DFT results

r2SCAN with spin–orbit coupling predicts that Ba5ZrN4F2 in Amm2 (remark: The undoped crystal's own electrons and holes change the coefficient by 10 μV/K or more up to 10¹⁸ per cm³ at 900 K, and the second set's often at heavier doping and lower temperature too. Those values hang on the gap, and on giving electrons and holes the same relaxation time. r2SCAN usually makes a gap too narrow. HSE06 gives these bands a gap of 1.81 eV) has a 900 K conductivity-to-relaxation-time ratio (undoped) of 0.0028 ×10¹⁸ per Ω m s.

HSE06 with spin–orbit coupling gives BaIr4S8 (barium iridium sulfide) in C2/m a 900 K conductivity-to-relaxation-time ratio (undoped) of 0.00032 ×10¹⁸ per Ω m s.

r2SCAN with spin–orbit coupling gives kesterite Cu2ZnSnSe4 in I-4 (remark: The undoped crystal's own electrons and holes change the coefficient by 10 μV/K or more up to 10¹⁹ per cm³ at 300 K, up to 10²⁰ at 600 K and up to 10²⁰ at 900 K, and the second set's often at heavier doping and lower temperature too. Those values, of which some even have their sign reversed, hang on the gap, and on giving electrons and holes the same relaxation time. r2SCAN usually makes a gap too narrow. HSE06 gives these bands a gap of 0.75 eV) a 300 K conductivity-to-relaxation-time ratio (undoped) of 0.28 ×10¹⁸ per Ω m s, a 600 K conductivity-to-relaxation-time ratio (undoped) of 1.1 ×10¹⁸ per Ω m s and a 900 K conductivity-to-relaxation-time ratio (undoped) of 2.4 ×10¹⁸ per Ω m s.

HSE06 with spin–orbit coupling predicts that Li7Ge2 (lithium germanide) in Cmmm has a 300 K conductivity-to-relaxation-time ratio (undoped) of 140 ×10¹⁸ per Ω m s, a 600 K conductivity-to-relaxation-time ratio (undoped) of 140 ×10¹⁸ per Ω m s and a 900 K conductivity-to-relaxation-time ratio (undoped) of 140 ×10¹⁸ per Ω m s.

r2SCAN with spin–orbit coupling gives Ca2Bi2Se5 (calcium bismuth selenide) in P-3m1 (remark: The undoped crystal's own electrons and holes change the coefficient by 10 μV/K or more up to 10¹⁸ per cm³ at 600 K and up to 10¹⁹ at 900 K, and the second set's often at heavier doping and lower temperature too. Those values, of which some even have their sign reversed, hang on the gap, and on giving electrons and holes the same relaxation time. r2SCAN usually makes a gap too narrow. HSE06 gives these bands a gap of 0.72 eV) an undoped conductivity σ along lattice vector a divided by scattering time τ at 300 K of 4.2e-05 ×10¹⁸ per Ω m s, an undoped conductivity σ along lattice vector a divided by scattering time τ at 600 K of 0.019 ×10¹⁸ per Ω m s, an undoped conductivity σ along lattice vector a divided by scattering time τ at 900 K of 0.18 ×10¹⁸ per Ω m s, a ratio of c-axis electrical conductivity to relaxation time at 300 K without doping of 1.1e-05 ×10¹⁸ per Ω m s, a ratio of c-axis electrical conductivity to relaxation time at 600 K without doping of 0.0032 ×10¹⁸ per Ω m s and a ratio of c-axis electrical conductivity to relaxation time at 900 K without doping of 0.020 ×10¹⁸ per Ω m s.

HSE06 with spin–orbit coupling gives MgCdSi2As4 in I-4 an undoped conductivity σ along lattice vector a divided by scattering time τ at 900 K of 5.8e-05 ×10¹⁸ per Ω m s and a ratio of c-axis electrical conductivity to relaxation time at 900 K without doping of 4.8e-05 ×10¹⁸ per Ω m s.

HSE06 with spin–orbit coupling predicts that BiInSeS2 in P21/m has an intrinsic electrical conductivity in the most conductive direction divided by the relaxation time at 900 K of 0.0062 ×10¹⁸ per Ω m s, a σ/τ (no doping, second principal direction, T = 900 K) of 0.0023 ×10¹⁸ per Ω m s and a smallest principal value of intrinsic σ/τ at 900 K of 0.0010 ×10¹⁸ per Ω m s.

r2SCAN with spin–orbit coupling gives Al5C3N in P63mc (remark: The undoped crystal's own electrons and holes change the coefficient by 10 μV/K or more up to 10¹⁸ per cm³ at 900 K, and the second set's often at heavier doping and lower temperature too. Those values hang on the gap, and on giving electrons and holes the same relaxation time. r2SCAN usually makes a gap too narrow. HSE06 gives these bands a gap of 1.62 eV) a 600 K conductivity-to-relaxation-time ratio (undoped) of 0.00023 ×10¹⁸ per Ω m s and a 900 K conductivity-to-relaxation-time ratio (undoped) of 0.016 ×10¹⁸ per Ω m s.

r2SCAN with spin–orbit coupling gives BaSbSe2F in P-1 (remark: The undoped crystal's own electrons and holes change the coefficient by 10 μV/K or more up to 10¹⁸ per cm³ at 900 K, and the second set's often at heavier doping and lower temperature too. Those values hang on the gap, and on giving electrons and holes the same relaxation time. r2SCAN usually makes a gap too narrow. HSE06 gives these bands a gap of 1.77 eV) a 900 K conductivity-to-relaxation-time ratio (undoped) of 0.0035 ×10¹⁸ per Ω m s.

r2SCAN with spin–orbit coupling gives TaS3 in P21/m (remark: The undoped crystal's own electrons and holes change the coefficient by 10 μV/K or more up to 10¹⁹ per cm³ at 300 K, up to 10²⁰ at 600 K and up to 10²⁰ at 900 K, and the second set's often at heavier doping and lower temperature too. Those values, of which some even have their sign reversed, hang on the gap, and on giving electrons and holes the same relaxation time. r2SCAN usually makes a gap too narrow. HSE06 gives these bands a gap of 0.49 eV) a smallest principal value of intrinsic σ/τ at 300 K of 0.10 ×10¹⁸ per Ω m s, a smallest principal value of intrinsic σ/τ at 600 K of 1.1 ×10¹⁸ per Ω m s and a smallest principal value of intrinsic σ/τ at 900 K of 2.6 ×10¹⁸ per Ω m s.

HSE06 with spin–orbit coupling gives RhSiTe in P21/c a 600 K conductivity-to-relaxation-time ratio (undoped) of 0.00094 ×10¹⁸ per Ω m s and a 900 K conductivity-to-relaxation-time ratio (undoped) of 0.044 ×10¹⁸ per Ω m s.

HSE06 with spin–orbit coupling predicts that NbOI2 in C2 has an intrinsic electrical conductivity in the most conductive direction divided by the relaxation time at 900 K of 0.00097 ×10¹⁸ per Ω m s, a σ/τ (no doping, second principal direction, T = 900 K) of 0.00069 ×10¹⁸ per Ω m s and a smallest principal value of intrinsic σ/τ at 900 K of 8.5e-05 ×10¹⁸ per Ω m s.

r2SCAN with spin–orbit coupling predicts that La2H5 (lanthanum hydride) in I41/amd (remark: The undoped crystal's own electrons and holes change the coefficient by 10 μV/K or more up to 10²¹ per cm³ at 300 K, up to 10²¹ at 600 K and up to 10²¹ at 900 K, and the second set's often at heavier doping and lower temperature too. Those values, of which some even have their sign reversed, hang on the overlap, and on giving electrons and holes the same relaxation time. r2SCAN can close a real gap. HSE06 gives these bands no gap) has an undoped conductivity σ along lattice vector a divided by scattering time τ at 300 K of 70 ×10¹⁸ per Ω m s, an undoped conductivity σ along lattice vector a divided by scattering time τ at 600 K of 75 ×10¹⁸ per Ω m s, an undoped conductivity σ along lattice vector a divided by scattering time τ at 900 K of 80 ×10¹⁸ per Ω m s, a ratio of c-axis electrical conductivity to relaxation time at 300 K without doping of 180 ×10¹⁸ per Ω m s, a ratio of c-axis electrical conductivity to relaxation time at 600 K without doping of 180 ×10¹⁸ per Ω m s and a ratio of c-axis electrical conductivity to relaxation time at 900 K without doping of 180 ×10¹⁸ per Ω m s.

HSE06 with spin–orbit coupling predicts that Ag2CdSnTe2Se2 in Fmm2 has a ratio of c-axis electrical conductivity to relaxation time at 300 K without doping of 0.00075 ×10¹⁸ per Ω m s, a ratio of c-axis electrical conductivity to relaxation time at 600 K without doping of 0.069 ×10¹⁸ per Ω m s and a ratio of c-axis electrical conductivity to relaxation time at 900 K without doping of 0.41 ×10¹⁸ per Ω m s.

r2SCAN with spin–orbit coupling predicts that Ag2HgSnTeS3 in Cm (remark: The undoped crystal's own electrons and holes change the coefficient by 10 μV/K or more up to 10¹⁹ per cm³ at 300 K, up to 10²⁰ at 600 K and up to 10²⁰ at 900 K, and the second set's often at heavier doping and lower temperature too. Those values, of which some even have their sign reversed, hang on the gap, and on giving electrons and holes the same relaxation time. r2SCAN usually makes a gap too narrow. HSE06 gives these bands a gap of 0.66 eV) has an intrinsic electrical conductivity in the most conductive direction divided by the relaxation time at 300 K of 0.19 ×10¹⁸ per Ω m s, an intrinsic electrical conductivity in the most conductive direction divided by the relaxation time at 600 K of 1.4 ×10¹⁸ per Ω m s, an intrinsic electrical conductivity in the most conductive direction divided by the relaxation time at 900 K of 3.3 ×10¹⁸ per Ω m s, a σ/τ (no doping, second principal direction, T = 300 K) of 0.13 ×10¹⁸ per Ω m s, a σ/τ (no doping, second principal direction, T = 600 K) of 1.0 ×10¹⁸ per Ω m s and a σ/τ (no doping, second principal direction, T = 900 K) of 2.4 ×10¹⁸ per Ω m s.

HSE06 with spin–orbit coupling gives Bi3InS6 in R3m a 600 K conductivity-to-relaxation-time ratio (undoped) of 0.0015 ×10¹⁸ per Ω m s and a 900 K conductivity-to-relaxation-time ratio (undoped) of 0.035 ×10¹⁸ per Ω m s.

r2SCAN with spin–orbit coupling gives Cu2P7 (copper phosphide) in C2/m (remark: The undoped crystal's own electrons and holes change the coefficient by 10 μV/K or more up to 10¹⁸ per cm³ at 900 K, and the second set's often at heavier doping and lower temperature too. Those values hang on the gap, and on giving electrons and holes the same relaxation time. r2SCAN usually makes a gap too narrow) a 600 K conductivity-to-relaxation-time ratio (undoped) of 0.0020 ×10¹⁸ per Ω m s and a 900 K conductivity-to-relaxation-time ratio (undoped) of 0.048 ×10¹⁸ per Ω m s.

r2SCAN with spin–orbit coupling predicts that ordered Cd0.5Zn0.5GeAs2 in I-4 (remark: The undoped crystal's own electrons and holes change the coefficient by 10 μV/K or more up to 10¹⁹ per cm³ at 600 K and up to 10¹⁹ at 900 K, and the second set's often at heavier doping and lower temperature too. Those values, of which some even have their sign reversed, hang on the gap, and on giving electrons and holes the same relaxation time. r2SCAN usually makes a gap too narrow. HSE06 gives these bands a gap of 0.69 eV) has an undoped conductivity σ along lattice vector a divided by scattering time τ at 300 K of 0.0064 ×10¹⁸ per Ω m s, an undoped conductivity σ along lattice vector a divided by scattering time τ at 600 K of 0.19 ×10¹⁸ per Ω m s, an undoped conductivity σ along lattice vector a divided by scattering time τ at 900 K of 0.72 ×10¹⁸ per Ω m s, a ratio of c-axis electrical conductivity to relaxation time at 300 K without doping of 0.0076 ×10¹⁸ per Ω m s, a ratio of c-axis electrical conductivity to relaxation time at 600 K without doping of 0.22 ×10¹⁸ per Ω m s and a ratio of c-axis electrical conductivity to relaxation time at 900 K without doping of 0.80 ×10¹⁸ per Ω m s.

HSE06 with spin–orbit coupling gives AgInP2Se6 in P-31c a 900 K conductivity-to-relaxation-time ratio (undoped) of 0.0015 ×10¹⁸ per Ω m s.

r2SCAN with spin–orbit coupling predicts that Ba3In2O5Te in P4/mmm (remark: The undoped crystal's own electrons and holes change the coefficient by 10 μV/K or more up to 10¹⁹ per cm³ at 300 K, up to 10²⁰ at 600 K and up to 10²⁰ at 900 K, and the second set's often at heavier doping and lower temperature too. Those values, of which some even have their sign reversed, hang on the gap, and on giving electrons and holes the same relaxation time. r2SCAN usually makes a gap too narrow. HSE06 gives these bands a gap of 0.42 eV) has a 300 K conductivity-to-relaxation-time ratio (undoped) of 0.64 ×10¹⁸ per Ω m s, a 600 K conductivity-to-relaxation-time ratio (undoped) of 2.0 ×10¹⁸ per Ω m s and a 900 K conductivity-to-relaxation-time ratio (undoped) of 4.0 ×10¹⁸ per Ω m s.

r2SCAN with spin–orbit coupling gives BaAgAuGeSe4 in C2 (remark: The undoped crystal's own electrons and holes change the coefficient by 10 μV/K or more up to 10¹⁸ per cm³ at 600 K and up to 10¹⁹ at 900 K, and the second set's often at heavier doping and lower temperature too. Those values hang on the gap, and on giving electrons and holes the same relaxation time. r2SCAN usually makes a gap too narrow. HSE06 gives these bands a gap of 0.81 eV) a smallest principal value of intrinsic σ/τ at 300 K of 0.00050 ×10¹⁸ per Ω m s, a smallest principal value of intrinsic σ/τ at 600 K of 0.060 ×10¹⁸ per Ω m s and a smallest principal value of intrinsic σ/τ at 900 K of 0.38 ×10¹⁸ per Ω m s.

HSE06 with spin–orbit coupling gives Ge8Te7Se in R3m a 300 K conductivity-to-relaxation-time ratio (undoped) of 0.00011 ×10¹⁸ per Ω m s, a 600 K conductivity-to-relaxation-time ratio (undoped) of 0.045 ×10¹⁸ per Ω m s and a 900 K conductivity-to-relaxation-time ratio (undoped) of 0.47 ×10¹⁸ per Ω m s.

r2SCAN with spin–orbit coupling gives SrBi2O6 (strontium bismuth oxide) in P63/mcm an undoped conductivity σ along lattice vector a divided by scattering time τ at 900 K of 0.00028 ×10¹⁸ per Ω m s and a ratio of c-axis electrical conductivity to relaxation time at 900 K without doping of 0.00031 ×10¹⁸ per Ω m s.

HSE06 with spin–orbit coupling predicts that ordered CdTe0.8Se0.2 in P3m1 has a 600 K conductivity-to-relaxation-time ratio (undoped) of 0.00034 ×10¹⁸ per Ω m s and a 900 K conductivity-to-relaxation-time ratio (undoped) of 0.010 ×10¹⁸ per Ω m s.

HSE06 with spin–orbit coupling predicts that the Mo-Al compound MoAl3 in C2/m has an intrinsic electrical conductivity in the most conductive direction divided by the relaxation time at 300 K of 0.41 ×10¹⁸ per Ω m s, an intrinsic electrical conductivity in the most conductive direction divided by the relaxation time at 600 K of 2.6 ×10¹⁸ per Ω m s, an intrinsic electrical conductivity in the most conductive direction divided by the relaxation time at 900 K of 5.9 ×10¹⁸ per Ω m s, a σ/τ (no doping, second principal direction, T = 300 K) of 0.33 ×10¹⁸ per Ω m s, a σ/τ (no doping, second principal direction, T = 600 K) of 2.2 ×10¹⁸ per Ω m s and a σ/τ (no doping, second principal direction, T = 900 K) of 5.0 ×10¹⁸ per Ω m s.

HSE06 with spin–orbit coupling predicts that HfTi2Pd4As4 in Pm has a 300 K conductivity-to-relaxation-time ratio (undoped) of 19 ×10¹⁸ per Ω m s, a 600 K conductivity-to-relaxation-time ratio (undoped) of 21 ×10¹⁸ per Ω m s and a 900 K conductivity-to-relaxation-time ratio (undoped) of 23 ×10¹⁸ per Ω m s.

r2SCAN with spin–orbit coupling gives Ba2CaSnS4 (barium calcium tin sulfide) in P2/m a 900 K conductivity-to-relaxation-time ratio (undoped) of 0.00033 ×10¹⁸ per Ω m s.

r2SCAN with spin–orbit coupling predicts that CaSc2Se4 (calcium scandium selenide) in P2/m (remark: The undoped crystal's own electrons and holes change the coefficient by 10 μV/K or more up to 10¹⁸ per cm³ at 900 K, and the second set's often at heavier doping and lower temperature too. Those values hang on the gap, and on giving electrons and holes the same relaxation time. r2SCAN usually makes a gap too narrow. HSE06 gives these bands a gap of 1.42 eV) has a 600 K conductivity-to-relaxation-time ratio (undoped) of 0.00057 ×10¹⁸ per Ω m s and a 900 K conductivity-to-relaxation-time ratio (undoped) of 0.022 ×10¹⁸ per Ω m s.

r2SCAN with spin–orbit coupling gives Hg2CdTe2S in Cmc21 (remark: The undoped crystal's own electrons and holes change the coefficient by 10 μV/K or more up to 10¹⁸ per cm³ at 300 K, up to 10¹⁹ at 600 K and up to 10²⁰ at 900 K, and the second set's often at heavier doping and lower temperature too. Those values, of which some even have their sign reversed, hang on the gap, and on giving electrons and holes the same relaxation time. r2SCAN usually makes a gap too narrow. HSE06 gives these bands a gap of 0.47 eV) a 300 K conductivity-to-relaxation-time ratio (undoped) of 0.14 ×10¹⁸ per Ω m s, a 600 K conductivity-to-relaxation-time ratio (undoped) of 0.72 ×10¹⁸ per Ω m s and a 900 K conductivity-to-relaxation-time ratio (undoped) of 1.6 ×10¹⁸ per Ω m s.

r2SCAN with spin–orbit coupling predicts that ZnGaAlTe2Se2 in P1 has an intrinsic electrical conductivity in the most conductive direction divided by the relaxation time at 900 K of 0.00013 ×10¹⁸ per Ω m s, a σ/τ (no doping, second principal direction, T = 900 K) of 6.4e-05 ×10¹⁸ per Ω m s and a smallest principal value of intrinsic σ/τ at 900 K of 4e-05 ×10¹⁸ per Ω m s.

r2SCAN with spin–orbit coupling predicts that Cu2HgSiTe3S in Cm (remark: The undoped crystal's own electrons and holes change the coefficient by 10 μV/K or more up to 10¹⁸ per cm³ at 300 K, up to 10¹⁹ at 600 K and up to 10²⁰ at 900 K, and the second set's often at heavier doping and lower temperature too. Those values, of which some even have their sign reversed, hang on the gap, and on giving electrons and holes the same relaxation time. r2SCAN usually makes a gap too narrow. HSE06 gives these bands a gap of 0.70 eV) has a 300 K conductivity-to-relaxation-time ratio (undoped) of 0.030 ×10¹⁸ per Ω m s, a 600 K conductivity-to-relaxation-time ratio (undoped) of 0.46 ×10¹⁸ per Ω m s and a 900 K conductivity-to-relaxation-time ratio (undoped) of 1.6 ×10¹⁸ per Ω m s.

DFT-HSE06 predicts that TlTbSe2 (thallium terbium selenide) in R-3m has a 900 K conductivity-to-relaxation-time ratio (undoped) of 0.00025 ×10¹⁸ per Ω m s.